Computed values

| Formula | Space group | Theory | Remark | Result |
|---|---|---|---|---|
| tetragonal Ti₂RhPt | P4/mmm | DFT-PBEsol | - | cell volume (Z = 1) 58.87 Å³; volume per atom 14.72 Å³ |
| orthorhombic Ba₄AsBr₅ | Immm | hybrid DFT (HSE06) | - | cell volume 818.2 Å³; number of atoms in the cell 20 |
| orthorhombic Na₂TlNbS₄ | Fmm2 | r2SCAN+rVV10 | - | cell volume 779.5 Å³; number of atoms in the cell 32 |
| hexagonal SrTi₂H₆ | P6₃/mmc | DFT (r2SCAN) | - | cell volume 344.2 Å³; number of formula units Z 4; volume per atom 9.560 Å³ |
| tetragonal Ti₂Ru₃PtAl₂ | I-4m2 | AM05 | - | cell volume (Z = 2) 220.0 Å³ |
| Hf2MoTiO8 | Pmm2 | SevenNet-l3i5 (machine-learned potential) | - | cell volume 132.1 Å³; number of formula units Z 1 |
| orthorhombic Mo₁₃Mn₃ | Amm2 | DFT (r2SCAN) | - | cell volume (Z = 2) 489.6 Å³ |
| LiCuCl4 | P21/c | r2SCAN+rVV10 | - | cell volume (12 atoms) 243.6 Å³ |
| α-NiS | - | DFT (LDA) | - | cell volume 49.34 Å³; number of atoms in the cell 4 |
| LaRh2Al3 | P6/mmm | DFT (r2SCAN) | - | cell volume (6 atoms) 108.3 Å³; volume per atom 18.05 Å³ |
| triclinic MgLiCuSnSTe₃ | P1 | DFT-PBEsol | - | cell volume (8 atoms) 222.6 Å³ |
| Bi2Te | P-3m1 | hybrid DFT (HSE06) | - | cell volume (9 atoms) 319.2 Å³ |
| monoclinic K₆TiMnO₇ | Pc | PBE+U | - | cell volume (30 atoms) 586.8 Å³ |
| cubic CsMnI₃ | Pm-3m | hybrid DFT (HSE06) | - | cell volume (5 atoms) 200.3 Å³; volume per atom 40.06 Å³ |
| rhombohedral Au₃IrI₆ | R-3 | r2SCAN+rVV10 | - | cell volume (hexagonal axes) 948.6 Å³; number of formula units Z 3 |
| orthorhombic Ca₂PdZn₂ | Immm | DFT-PBEsol | - | cell volume 212.7 Å³; number of formula units Z 2 |
| Heusler TiRu2Al | Fm-3m | PET-OMAD-S (machine-learned potential) | - | cell volume (16 atoms) 218.0 Å³ |
| hexagonal TaP | P-6m2 | PET-MAD-S 1.6 (machine-learned potential) | - | cell volume 31.41 Å³; number of formula units Z 1; volume per atom 15.70 Å³ |
| monoclinic Lu₂Cu₇ | C2/m | DFT (r2SCAN) | - | cell volume (18 atoms) 260.3 Å³; volume per atom 14.46 Å³ |
| trigonal NbWCN | P3m1 | DFT-PBEsol | - | cell volume (Z = 1) 42.18 Å³ |
| orthorhombic TlTiO(PO₄) | Pna2₁ | DFT (r2SCAN) | - | cell volume 889.6 Å³; number of atoms in the cell 64 |
| tetragonal Cs₃SbTe₄ | P-42₁c | DFT (r2SCAN) | - | cell volume 797.6 Å³; number of formula units Z 2 |
| stannite-type Cu₂ZnGeS₄ | - | hybrid DFT (HSE06) | - | cell volume 301.5 Å³; number of formula units Z 2 |
| monoclinic ordered Zr₀.₅Ti₀.₅VMo₂N₄ | C2/m | PET-OMat-S (machine-learned potential) | - | cell volume 319.9 Å³; number of atoms in the cell 32 |
| monoclinic Cd₃Pb₂Se₃TeS | Cm | DFT (r2SCAN) | - | cell volume 657.0 Å³; number of formula units Z 2 |
| trigonal TiSnS₄ | P-3m1 | SevenNet-0+D3(BJ) (machine-learned potential) | - | cell volume (6 atoms) 121.4 Å³; volume per atom 20.24 Å³ |
| trigonal Ba₃Mn₂PuO₉ | P-3m1 | r2SCAN+U | - | cell volume 203.6 Å³; number of atoms in the cell 15; volume per atom 13.57 Å³ |
| tetragonal Ti₅SiTe₂ | I4/mcm | DFT (r2SCAN) | - | cell volume (32 atoms) 549.4 Å³ |
| trigonal CaMg₂AsBi | P3m1 | PET-OMat-S+D3(BJ) (machine-learned potential) | - | cell volume 129.2 Å³; number of formula units Z 1 |
| orthorhombic Mg₂YAu | Cmcm | DFT (r2SCAN) | - | cell volume 364.0 Å³; number of formula units Z 4 |
| cubic Mg₂PdIn | Fm-3m | DFT-PBE | - | cell volume 305.1 Å³; number of formula units Z 4 |
| orthorhombic GeCu₂O₄ | Fddd | DFT-PBEsol | doubtful: it relaxed to a cell whose proportions differ from the given one's by over 8% | cell volume 614.7 Å³; number of formula units Z 8 |